At the r²SCAN + spin-orbit coupling level, holes in TlH2PO4 (space group P21/c) shows a S (300 K, doping 1e+18 cm⁻³) of 640 uV/K, a S (300 K, doping 1e+19 cm⁻³) of 442 uV/K, a S (300 K, doping 1e+20 cm⁻³) of 250 uV/K and a S (300 K, doping 1e+21 cm⁻³) of 100 uV/K.
According to HSE06 + spin-orbit coupling, holes in Sr3TiO5 (space group I4/mcm) has a S (300 K, doping 1e+18 cm⁻³) of 763 uV/K, a S (300 K, doping 1e+19 cm⁻³) of 565 uV/K, a S (300 K, doping 1e+20 cm⁻³) of 366 uV/K and a S (300 K, doping 1e+21 cm⁻³) of 171 uV/K.
At the r²SCAN + spin-orbit coupling level, conduction electrons in silver gallium telluride (space group P-4m2, #115) (remark: The undoped crystal's own electrons and holes change the coefficient by 10 μV/K or more up to 10¹⁸ per cm³ at 300 K, up to 10¹⁹ at 600 K and up to 10¹⁹ at 900 K, and the second set's often at heavier doping and lower temperature too. Those values hang on the gap, and on giving electrons and holes the same relaxation time. r2SCAN usually makes a gap too narrow. HSE06 gives these bands a gap of 0.31 eV) shows a S (300 K, doping 1e+18 cm⁻³) of -137 uV/K, a S (300 K, doping 1e+19 cm⁻³) of -133 uV/K and a S (300 K, doping 1e+20 cm⁻³) of -54 uV/K.
At the r²SCAN + spin-orbit coupling level, conduction electrons in zinc citrate dihydrate (space group P-1, #2) (remark: The electrons are so heavy that they may hop rather than move in bands, which the calculation assumes) shows a S (300 K, doping 1e+18 cm⁻³) of -736 uV/K, a S (300 K, doping 1e+19 cm⁻³) of -538 uV/K, a S (300 K, doping 1e+20 cm⁻³) of -339 uV/K and a S (300 K, doping 1e+21 cm⁻³) of -135 uV/K.
According to r²SCAN + spin-orbit coupling, holes in ZnBe3Se4 (space group P-43m) has a S (300 K, doping 1e+18 cm⁻³) of 509 uV/K, a S (300 K, doping 1e+19 cm⁻³) of 314 uV/K, a S (300 K, doping 1e+20 cm⁻³) of 140 uV/K and a S (300 K, doping 1e+21 cm⁻³) of 47 uV/K.
According to r²SCAN + spin-orbit coupling, p-type conduction in O$_7$Sc$_3$Ta (space group C222$_1$, #20) has a S (300 K, doping 1e+18 cm⁻³) of 641 uV/K, a S (300 K, doping 1e+19 cm⁻³) of 444 uV/K, a S (300 K, doping 1e+20 cm⁻³) of 259 uV/K and a S (300 K, doping 1e+21 cm⁻³) of 107 uV/K.
According to r²SCAN + spin-orbit coupling, holes in SrBiF7 (space group P21/m) (remark: The holes are so heavy that they may hop rather than move in bands, which the calculation assumes) has a S (300 K, doping 1e+18 cm⁻³) of 703 uV/K, a S (300 K, doping 1e+19 cm⁻³) of 505 uV/K, a S (300 K, doping 1e+20 cm⁻³) of 310 uV/K and a S (300 K, doping 1e+21 cm⁻³) of 139 uV/K.
At the r²SCAN + spin-orbit coupling level, electrons in Y2Be2GeO7 (space group P-421m) shows a S (300 K, doping 1e+18 cm⁻³) of -414 uV/K, a S (300 K, doping 1e+19 cm⁻³) of -223 uV/K and a S (300 K, doping 1e+20 cm⁻³) of -75 uV/K.
At the HSE06 + spin-orbit coupling level, holes in Sc2SiO4(CO3) (space group P-1) (remark: The holes are so heavy that they may hop rather than move in bands, which the calculation assumes) shows a S (300 K, doping 1e+18 cm⁻³) of 729 uV/K, a S (300 K, doping 1e+19 cm⁻³) of 531 uV/K, a S (300 K, doping 1e+20 cm⁻³) of 334 uV/K and a S (300 K, doping 1e+21 cm⁻³) of 147 uV/K.
At the r²SCAN + spin-orbit coupling level, conduction electrons in AsMgNa (space group P4/nmm, #129) shows a S (300 K, doping 1e+18 cm⁻³) of -268 uV/K, a S (300 K, doping 1e+19 cm⁻³) of -104 uV/K and a S (300 K, doping 1e+20 cm⁻³) of -36 uV/K.
At the HSE06 + spin-orbit coupling level, holes in BaPd(PO4)2 (space group C2/m) shows a S (300 K, doping 1e+18 cm⁻³) of 703 uV/K, a S (300 K, doping 1e+19 cm⁻³) of 504 uV/K, a S (300 K, doping 1e+20 cm⁻³) of 306 uV/K and a S (300 K, doping 1e+21 cm⁻³) of 108 uV/K.
According to r²SCAN + spin-orbit coupling, holes in CaAg2GeSe4 (space group I222) (remark: The undoped crystal's own electrons and holes change the coefficient by 10 μV/K or more up to 10¹⁸ per cm³ at 300 K, up to 10¹⁹ at 600 K and up to 10¹⁹ at 900 K, and the second set's often at heavier doping and lower temperature too. Those values hang on the gap, and on giving electrons and holes the same relaxation time. r2SCAN usually makes a gap too narrow. HSE06 gives these bands a gap of 0.63 eV) has a S (300 K, doping 1e+18 cm⁻³) of 347 uV/K, a S (300 K, doping 1e+19 cm⁻³) of 190 uV/K and a S (300 K, doping 1e+20 cm⁻³) of 59 uV/K.
According to r²SCAN + spin-orbit coupling, p-type conduction in Al$_2$H$_4$O$_9$Si$_2$ (space group P1, #1) (remark: The holes are so heavy that they may hop rather than move in bands, which the calculation assumes) has a S (300 K, doping 1e+18 cm⁻³) of 774 uV/K, a S (300 K, doping 1e+19 cm⁻³) of 575 uV/K, a S (300 K, doping 1e+20 cm⁻³) of 377 uV/K and a S (300 K, doping 1e+21 cm⁻³) of 175 uV/K.
According to HSE06 + spin-orbit coupling, electrons in ZrS3 (space group Cmcm) has a S (300 K, doping 1e+18 cm⁻³) of -505 uV/K, a S (300 K, doping 1e+19 cm⁻³) of -309 uV/K, a S (300 K, doping 1e+20 cm⁻³) of -132 uV/K and a S (300 K, doping 1e+21 cm⁻³) of -25 uV/K.
At the r²SCAN + spin-orbit coupling level, p-type conduction in Li$_4$O$_5$Se (space group C2/c, #15) shows a S (300 K, doping 1e+18 cm⁻³) of 689 uV/K, a S (300 K, doping 1e+19 cm⁻³) of 491 uV/K, a S (300 K, doping 1e+20 cm⁻³) of 296 uV/K and a S (300 K, doping 1e+21 cm⁻³) of 124 uV/K.
According to HSE06 + spin-orbit coupling, p-type conduction in C$_{12}$H$_6$N$_4$O$_2$Zn (space group Pc, #7) has a S (300 K, doping 1e+18 cm⁻³) of 586 uV/K, a S (300 K, doping 1e+19 cm⁻³) of 388 uV/K, a S (300 K, doping 1e+20 cm⁻³) of 194 uV/K and a S (300 K, doping 1e+21 cm⁻³) of 41 uV/K.
According to HSE06 + spin-orbit coupling, conduction electrons in calcium hydride iodide (space group P4/nmm, #129) has a S (300 K, doping 1e+18 cm⁻³) of -458 uV/K, a S (300 K, doping 1e+19 cm⁻³) of -264 uV/K, a S (300 K, doping 1e+20 cm⁻³) of -100 uV/K and a S (300 K, doping 1e+21 cm⁻³) of -30 uV/K.
According to r²SCAN + spin-orbit coupling, conduction electrons in sodium octahydrotriborate (space group Pmn2$_1$, #31) has a S (300 K, doping 1e+18 cm⁻³) of -627 uV/K, a S (300 K, doping 1e+19 cm⁻³) of -429 uV/K, a S (300 K, doping 1e+20 cm⁻³) of -233 uV/K and a S (300 K, doping 1e+21 cm⁻³) of -67 uV/K.
At the HSE06 + spin-orbit coupling level, conduction electrons in BaGeZn (space group P6$_3$/mmc, #194) shows a S (300 K, doping 1e+18 cm⁻³) of -2 uV/K, a S (300 K, doping 1e+19 cm⁻³) of -2 uV/K and a S (300 K, doping 1e+21 cm⁻³) of -11 uV/K.
According to r²SCAN + spin-orbit coupling, p-type conduction in alpha-gallium oxide has a S (300 K, doping 1e+18 cm⁻³) of 730 uV/K, a S (300 K, doping 1e+19 cm⁻³) of 532 uV/K, a S (300 K, doping 1e+20 cm⁻³) of 335 uV/K and a S (300 K, doping 1e+21 cm⁻³) of 151 uV/K.
At the HSE06 + spin-orbit coupling level, electrons in Ba3SrGe2O8 (space group P-3m1) shows a S (300 K, doping 1e+18 cm⁻³) of -372 uV/K, a S (300 K, doping 1e+19 cm⁻³) of -184 uV/K and a S (300 K, doping 1e+20 cm⁻³) of -54 uV/K.
According to r²SCAN + spin-orbit coupling, p-type conduction in hafnium pyrovanadate (space group Pa-3, #205) (remark: The holes are so heavy that they may hop rather than move in bands, which the calculation assumes) has a S (300 K, doping 1e+18 cm⁻³) of 782 uV/K, a S (300 K, doping 1e+19 cm⁻³) of 584 uV/K, a S (300 K, doping 1e+20 cm⁻³) of 385 uV/K and a S (300 K, doping 1e+21 cm⁻³) of 184 uV/K.
At the HSE06 + spin-orbit coupling level, p-type conduction in Ag$_2$BaF$_2$S$_2$Sr (space group P4mm, #99) shows a S (300 K, doping 1e+18 cm⁻³) of 634 uV/K, a S (300 K, doping 1e+19 cm⁻³) of 436 uV/K, a S (300 K, doping 1e+20 cm⁻³) of 240 uV/K and a S (300 K, doping 1e+21 cm⁻³) of 63 uV/K.
At the r²SCAN + spin-orbit coupling level, conduction electrons in lanthanum lutetium oxide (space group R-3c, #167) (remark: The electrons are so heavy that they may hop rather than move in bands, which the calculation assumes) shows a S (300 K, doping 1e+18 cm⁻³) of -814 uV/K, a S (300 K, doping 1e+19 cm⁻³) of -616 uV/K, a S (300 K, doping 1e+20 cm⁻³) of -417 uV/K and a S (300 K, doping 1e+21 cm⁻³) of -216 uV/K.
At the r²SCAN + spin-orbit coupling level, holes in MgSiO3 post-perovskite (space group Cmcm) shows a S (300 K, doping 1e+18 cm⁻³) of 764 uV/K, a S (300 K, doping 1e+19 cm⁻³) of 566 uV/K, a S (300 K, doping 1e+20 cm⁻³) of 371 uV/K and a S (300 K, doping 1e+21 cm⁻³) of 195 uV/K.
At the HSE06 + spin-orbit coupling level, p-type conduction in cadmium selenide (space group Fm-3m, #225) shows a S (300 K, doping 1e+18 cm⁻³) of 616 uV/K, a S (300 K, doping 1e+19 cm⁻³) of 467 uV/K, a S (300 K, doping 1e+20 cm⁻³) of 288 uV/K and a S (300 K, doping 1e+21 cm⁻³) of 128 uV/K.
At the r²SCAN + spin-orbit coupling level, p-type conduction in BiRhSe (space group P2$_1$3, #198) (remark: The undoped crystal's own electrons and holes change the coefficient by 10 μV/K or more up to 10¹⁸ per cm³ at 300 K, up to 10¹⁹ at 600 K and up to 10²⁰ at 900 K, and the second set's often at heavier doping and lower temperature too. Those values hang on the gap, and on giving electrons and holes the same relaxation time. r2SCAN usually makes a gap too narrow. HSE06 gives these bands a gap of 0.54 eV) shows a S (300 K, doping 1e+18 cm⁻³) of 518 uV/K, a S (300 K, doping 1e+19 cm⁻³) of 333 uV/K, a S (300 K, doping 1e+20 cm⁻³) of 154 uV/K and a S (300 K, doping 1e+21 cm⁻³) of 51 uV/K.
According to r²SCAN + spin-orbit coupling, holes in MgCdTe2 (space group I-42d) has a S (300 K, doping 1e+18 cm⁻³) of 513 uV/K, a S (300 K, doping 1e+19 cm⁻³) of 317 uV/K, a S (300 K, doping 1e+20 cm⁻³) of 139 uV/K and a S (300 K, doping 1e+21 cm⁻³) of 42 uV/K.
According to r²SCAN + spin-orbit coupling, conduction electrons in IrSi$_3$Y (space group I4mm, #107) (remark: The undoped crystal's own electrons and holes change the coefficient by 10 μV/K or more up to 10²¹ per cm³ at 300 K, up to 10²¹ at 600 K and up to 10²¹ at 900 K, and the second set's often at heavier doping and lower temperature too. Those values, of which some even have their sign reversed, hang on the overlap, and on giving electrons and holes the same relaxation time. HSE06 gives these bands no gap) has a S (300 K, doping 1e+18 cm⁻³) of 2 uV/K, a S (300 K, doping 1e+19 cm⁻³) of 2 uV/K, a S (300 K, doping 1e+20 cm⁻³) of 2 uV/K and a S (300 K, doping 1e+21 cm⁻³) of 1 uV/K.
According to HSE06 + spin-orbit coupling, p-type conduction in BCuS$_2$ (space group I-42d, #122) has a S (300 K, doping 1e+18 cm⁻³) of 486 uV/K, a S (300 K, doping 1e+19 cm⁻³) of 296 uV/K, a S (300 K, doping 1e+20 cm⁻³) of 154 uV/K and a S (300 K, doping 1e+21 cm⁻³) of 92 uV/K.
According to HSE06 + spin-orbit coupling, p-type conduction in ordered GeTe$_{0.5}$Se$_{0.5}$ (space group R-3m, #166) has a S (300 K, doping 1e+18 cm⁻³) of 255 uV/K, a S (300 K, doping 1e+19 cm⁻³) of 104 uV/K and a S (300 K, doping 1e+20 cm⁻³) of 60 uV/K.
According to r²SCAN + spin-orbit coupling, p-type conduction in B$_6$O$_{12}$TeZn$_4$ (space group I-43m, #217) has a S (300 K, doping 1e+18 cm⁻³) of 771 uV/K, a S (300 K, doping 1e+19 cm⁻³) of 573 uV/K, a S (300 K, doping 1e+20 cm⁻³) of 376 uV/K and a S (300 K, doping 1e+21 cm⁻³) of 184 uV/K.